First-principles data

| compound | symmetry | theory | remark | result |
|---|---|---|---|---|
| YRhIn₂ | Cmcm | r²SCAN+SOC | - | cell volume V 346.0 Å³; number of formula units Z 4 |
| Pd₃FeZn₂ | P4/mmm | MS-B86bl | - | cell volume V (Z = 1) 83.38 Å³ |
| MoCu₂B₄ | Immm | PET-OMat-S (machine-learned potential) | - | cell volume V 125.4 Å³; number of formula units Z 2; volume per atom 8.960 Å³ |
| Sr₁₂Pd₇ | P-6 | r²SCAN | - | cell volume V 606.9 Å³; number of formula units Z 1 |
| MnNi2 | I41/amd | MACE-MPA-0 (machine-learned potential) | - | cell volume V (Z = 8) 281.3 Å³; volume per atom 11.72 Å³ |
| La₂AgIn₃ | Cm | SG4 | - | cell volume V 315.5 Å³; number of atoms in the cell 12 |
| Si | - | r²SCAN | - | cell volume V 161.0 Å³; number of atoms in the cell 8 |
| KAgF2 | R-3m | SevenNet-l3i5 (machine-learned potential) | - | cell volume V (hexagonal axes) 278.7 Å³; number of formula units Z 3 |
| Mg₃AlB₈ | P6/mmm | PET-OMAD-S (machine-learned potential) | - | cell volume V 110.1 Å³; number of atoms in the cell 12 |
| SrCaSn₂Te₄ | P2/m | r²SCAN+rVV10 | - | cell volume V 268.9 Å³; number of formula units Z 1 |
| Hg₂Be₃S₅ | R3m | HSE | - | cell volume V (hexagonal axes) 552.1 Å³; number of atoms in the cell 30; volume per atom 18.40 Å³ |
| Fe₂F₅ | P-1 | r²SCAN+U | - | cell volume V (Z = 2) 169.5 Å³ |
| TaAl | P4/mmm | MACE-MPA-0 (machine-learned potential) | - | cell volume V 33.33 Å³; number of atoms in the cell 2; volume per atom 16.67 Å³ |
| CsCdZn₃Ga₃Al₂Te₃Se₉ | P1 | r²SCAN+rVV10 | - | cell volume V 592.7 Å³; number of atoms in the cell 22 |
| CrIr₃ | Pm-3m | HSE | doubtful | cell volume V (4 atoms) 55.46 Å³ |
| Ba3Cu2P4 | C2/m | HISS | - | cell volume V 415.1 Å³; number of formula units Z 2 |